DFT results

When intermetallic NbCrNi in Amm2, #38 is calculated with r²SCAN, the net magnetization is 0.14 T and the electron spin polarisation at εF is 16 %.
When the (151) surface of Ca2Au2Bi in Cmmm is calculated with r²SCAN+rVV10, the surface energy per unit area is 0.83 J m⁻².
We ran r²SCAN on gold tin sulfide (AuSn2S) in R-3m, #166 and found that its free-carrier plasma frequency is 6.21 eV, its rms Fermi velocity ⟨v_F²⟩^(1/2) is 9.23 ×10⁵ m/s, its ρ0 × λ is 12.7 ×10⁻¹⁶ Ω m², its min. plasma freq. is 6.11 eV, its plasma frequency along the direction where it is highest is 6.43 eV and its figure of merit ρλ along the optimal transport axis is 11.0 ×10⁻¹⁶ Ω m².
We ran r²SCAN+rVV10 on Al(NH3)2Br3 in C2/m, #12 and found that its N quadrupolar coupling magnitude is 2.02 MHz and its highest pure quadrupole resonance frequency of nitrogen is 1.55 MHz.
We ran HSE06 + SOC on hole-type charge carriers in NASICON-type NTP and found that its thermopower at 600 K for a doping level of 1e+18 cm⁻³ is 672 μV K⁻¹, its thermopower at 600 K for a doping level of 1e+19 cm⁻³ is 474 μV K⁻¹, its thermopower at 600 K for a doping level of 1e+20 cm⁻³ is 278 μV K⁻¹ and its thermopower at 600 K for a doping level of 1e+21 cm⁻³ is 96 μV K⁻¹.
When a (0001) film of Pt2Cu (about 13 Å thick, with Ni for the outermost Pt) is calculated with PBEsol, the spin polarisation of the electronic states near the Fermi level is -63.45 % and the maximum local spin moment is 0.664 Bohr magnetons.
We ran r²SCAN on intermetallic ZrPt in Pmma, #51 (same cell size and shape as TiPt) and found that its mean nearest-neighbour (NN) spacing is 2.747 Å and its ⟨dNN⟩ (Zr site, 12-fold coordination) is 2.803 Å.
When NaYZrS4 in P2/m is calculated with r²SCAN, the effective mass of holes in the b direction is 0.45 m_e, the effective mass of holes in the a direction is 0.63 m_e and the mh* (⊥ ab plane) is 8.3 m_e.
We ran r²SCAN+rVV10 and r²SCAN on Ca6Sb2AsP in P21/c, #14 and found that its Fröhlich α (electrons) is 1.89, its electron polaron binding energy is 40 meV, its effective mass of the electron polaron is 1.2 m_e, its valence-band Fröhlich constant is 1.51, its Eb (hole polaron) is 33 meV and its hole-polaron mass m_pol is 0.72 m_e.
We ran r²SCAN on a (101) slab of lanthanum rhodium germanide (LaRh2Ge2) in I4/mmm, #139 (terminated by a half layer of La over Rh) and found that its WF is 3.15 eV.
We ran r²SCAN on Zr4RuNi in P4/mmm and found that its calculated energy gap is 0.00 eV.
We ran r²SCAN on K3Rh2O6 in R-3 and found that its spin polarization of the current is -100 %.